Compound & Space group & System & Method & Result & experimental value \\
\hline
rhombohedral MgMn$_{2}$SnO$_{6}$ & R3 & - & PBEsol+DMFT at 600 K & magnetic-ion character at the poorer band edge in DMFT, set to 0 if gapless or if a wide band determines the gap 38 % & - \\
hexagonal Zr$_{5}$CoPb$_{3}$ & P6$_{3}$/mcm & pair of Co_Pb and Pb_Co antisite defects, charge: 0 & DFT (r2SCAN) & antisite pair formation energy (nearby sites) 1.91 eV & - \\
YAlB4 & Pbam & - & r2SCAN+rVV10 & shear modulus 160 GPa; Young modulus 373 GPa & - \\
trigonal CaIr$_{2}$O$_{6}$ & P$\bar{3}$1m & - & hybrid DFT (HSE06) & theoretical lowest direct bandgap 1.74 eV; D$_{calc}$ 7.43 g/cm^3; formation energy ΔE$_{cp}$ relative to the most competing phases 20 meV/atom & - \\
cubic LaAlO$_{3}$(110)/VS$_{4}$(010) interface & - & - & r2SCAN+rVV10 with HSE06 band edges & valence band discontinuity ΔE$_{v}$ (positive if higher in the film) -2.08 eV; conduction band discontinuity ΔE$_{c}$ (positive if higher in the film) 1.23 eV & - \\
full-Heusler Co$_{2}$FeSi & - & Sb dopant on a Co site, 1 in 16 & PBEsol+DMFT & largest paramagnetic-state d-shell local moment at long times 2.500 μ_B; highest instantaneous on-site magnetic moment of the d electrons 2.709 μ_B & - \\
tetragonal Fe$_{2}$PtAu & P4/mmm & - & DFT (r2SCAN) & orbital-resolved DOS at E$_{F}$ for Fe 3d (eV⁻¹ per Fe atom) 0.82; orbital-resolved DOS at E$_{F}$ for Pt 5d (eV⁻¹ per Pt atom) 0.23; orbital-resolved DOS at E$_{F}$ for Au 5d (eV⁻¹ per Au atom) 0.17 & - \\
TiVGaAl & Pmmm & - & hybrid DFT (HSE06) & softest optical mode frequency at q = 0 (negative if unstable) 189.2 cm-1 & - \\
monoclinic K2Au2USe4 & C2/m & - & r2SCAN+rVV10 shifted to the HSE06 gap & long-wavelength index of refraction 2.71; optical dielectric constant 7.36; n(589 nm) 3.03; long-wavelength birefringence 0.285; birefringence at 589 nm 0.574; direct absorption onset at α = 1 μm⁻¹ 1.21 eV & - \\
Na2Ag2HfTe4 & C2/m & - & r2SCAN+rVV10 & first-neighbor distance r(Ag–Te) 2.76 Å; first-neighbor distance r(Hf–Te) 2.93 Å; first-neighbor distance r(Na–Te) 3.16 Å & - \\
orthorhombic ordered Cs$_{2}$AgSb$_{0.5}$P$_{0.5}$ & Amm2 & Mössbauer signal from 121Sb nuclei & r2SCAN+rVV10 & isomer shift at Sb nuclei (InSb standard) 1.12 mm/s; signed quadrupole coupling constant (QCC) of Sb 4.76 mm/s; antimony electric field gradient (V$_{zz}$) -10.9 ×10²¹ V/m²; EFG asymmetry parameter η at the Sb site 0.12 & - \\
orthorhombic FeOCl & Pmmn & - & r2SCAN+U+rVV10 & convex hull distance ΔE$_{hull}$ 1 meV/atom; D$_{calc}$ 3.62 g/cm^3 & density 3.606 g/cm³ (single crystal, X-ray density) \\
orthorhombic La$_{4}$RhSn$_{8}$ & Pmm2 & - & DFT (r2SCAN) & electronic density of states at the Fermi level N(E$_{F}$) 0.51 per eV per atom & - \\
orthorhombic RhPt$_{3}$Sn$_{2}$ & Pmc2$_{1}$ & - & DFT (r2SCAN) & interband imaginary permittivity ε″ at 0.5 eV 71; interband imaginary permittivity ε″ at 0.75 eV 38; interband imaginary permittivity ε″ at 1 eV 29; interband imaginary permittivity ε″ at 1.25 eV 36; interband imaginary permittivity ε″ at 1.5 eV 33; interband imaginary permittivity ε″ at 2 eV 20 & - \\
orthorhombic LaRu$_{2}$Al$_{5}$ & Immm & - & DFT (r2SCAN) & K$_{0}$ 92 GPa & - \\
tetragonal Ba$_{2}$MnZn$_{2}$As$_{2}$O$_{2}$ & I4/mmm & - & DFT (r2SCAN) & ΔE$_{f}$ -1.6 eV per atom & - \\